DFT results

Q: What does MACE-MPA-0 (machine-learned potential) give for TiPt2CoGe2 (P-6m2)?
A: The unit cell volume (Z = 1) is 86.37 Å³.

Q: What does DFT-r2SCAN give for strontium cadmium sulfide (SrCdS$_2$) (Pnma, No. 62)?
A: The unit cell volume (Z = 4) is 392.2 Å³ and the volume per atom is 24.51 Å³.

Q: What does PET-OMAD-S+D3(BJ) (machine-learned potential) give for 4H-SnS$_2$?
A: The cell volume V (6 atoms) is 126.7 Å³ and the volume per atom is 21.11 Å³.

Q: What does DFT-r2SCAN give for barium lead tungsten oxide (BaPbWO$_6$) (P312, No. 149)?
A: The unit cell volume (9 atoms) is 148.5 Å³ and the volume per atom is 16.50 Å³.

Q: What does DFT-r2SCAN give for intermetallic K$_4$Pt$_5$In$_3$ (Amm2, No. 38)?
A: The unit cell volume (Z = 2) is 542.9 Å³ and the volume per atom is 22.62 Å³.

Task: estimate the DFT-PBEsol result for magnesium mercury sulfide (Mg$_3$HgS$_4$) (P$\bar{4}$3m, No. 215).
Answer: cell volume 185.5 Å³, number of atoms in the cell 8 and volume per atom 23.19 Å³

Q: What does mBEEF give for Hf2Sn (I4/mmm)?
A: The volume of the conventional unit cell (Z = 2) is 126.1 Å³.

Q: What does PET-OMAD-S (machine-learned potential) give for magnesium cadmium zinc selenide (MgCdZnSe$_3$) (Imm2, No. 44)?
A: The unit-cell volume (Z = 2) is 305.7 Å³.

Task: estimate the DFT-r2SCAN result for SrCaMg (P-1).
Answer: unit cell volume 244.7 Å³ and number of atoms in the cell 6

Task: estimate the DFT-PBE result for Hf$_6$AlSiC$_4$ (P$\bar{6}$m2, No. 187).
Answer: volume of the conventional unit cell 179.8 Å³ and number of formula units Z 1

Task: estimate the DFT-r2SCAN result for barium tin antimonide (Ba$_2$Sn$_8$Sb) (P$\bar{1}$, No. 2).
Answer: volume of the unit cell 341.4 Å³ and number of formula units Z 1

Q: What does r²SCAN+U give for spinel MnRh$_2$O$_4$?
A: The volume of the conventional unit cell (56 atoms) is 644.0 Å³.

Q: What does DFT-HSE06 give for cesium lithium iridium oxide (Cs$_2$LiIrO$_6$) (Fm$\bar{3}$m, No. 225)?
A: The unit cell volume is 624.3 Å³ and the number of atoms in the cell is 40.

Task: estimate the DFT (LDA) result for gold copper silicide (AuCuSi) (F$\bar{4}$3m, No. 216).
Answer: unit cell volume (12 atoms) 183.1 Å³ and volume per atom 15.26 Å³

Q: What does DFT-r2SCAN give for intermetallic MnAl (Cmcm, No. 63)?
A: The volume of the unit cell (Z = 4) is 114.7 Å³.

Task: estimate the r²SCANh result for beryl (Be$_3$Al$_2$Si$_6$O$_{18}$).
Answer: conventional cell volume (58 atoms) 672.8 Å³

Q: What does DFT-PBE give for scandium indium aluminum nitride (Sc$_2$InAlN$_4$) (Cm, No. 8)?
A: The unit cell volume is 178.4 Å³ and the number of formula units Z is 2.

Task: estimate the PET-OMAD-S (machine-learned potential) result for lanthanum aluminum germanide (La$_3$Al$_2$Ge$_4$) (C2/m, No. 12).
Answer: cell volume V (Z = 2) 405.6 Å³ and volume per atom 22.54 Å³

Q: What does optB88-vdW give for Au2InGaSe4 (I-42m)?
A: The cell volume V is 437.4 Å³ and the number of atoms in the cell is 16.

Task: estimate the DFT-PBEsol result for Pb$_4$Sn$_2$S$_4$TeSe (C2, No. 5).
Answer: cell volume V (24 atoms) 639.9 Å³

Task: estimate the SevenNet-0 (machine-learned potential) result for lead zirconium oxide (Pb$_3$Zr$_2$O$_7$) (I4/mmm, No. 139).
Answer: volume of the conventional unit cell 375.9 Å³ and number of atoms in the cell 24

Task: estimate the DFT-r2SCAN result for intermetallic NbMo$_7$ (P4/mmm, No. 123).
Answer: cell volume 127.1 Å³, number of formula units Z 1 and volume per atom 15.88 Å³

Task: estimate the r²SCAN+rVV10 result for Ba3Se4I2 (C2/c).
Answer: unit-cell volume 1291 Å³, number of formula units Z 4 and volume per atom 35.87 Å³

Q: What does DFT-PBEsol give for Hf$_2$CN (R$\bar{3}$m, No. 166)?
A: The unit-cell volume (hexagonal axes) is 142.8 Å³ and the number of atoms in the cell is 12.